Calculated properties

Ga2AlAs3 (space group No. 9) by DFT-r2SCAN -> magnetic moment per formula unit 0.00 μB
Sr2AlSbO6 (space group I4/m) by r²SCAN+rVV10 -> magnetic moment per formula unit 0.00 μB